{"compound": "Ho2 Pb1 S4", "space_group": "Pnma", "method": "r2SCAN meta-GGA", "phonon free energy at 50 K [meV atom⁻¹]": 29, "phonon free energy at 100 K [meV atom⁻¹]": 24, "phonon free energy at 200 K [meV atom⁻¹]": 1, "phonon free energy at 298 K [meV atom⁻¹]": -32, "phonon free energy at 600 K [meV atom⁻¹]": -177, "phonon free energy at 1000 K [meV atom⁻¹]": -429}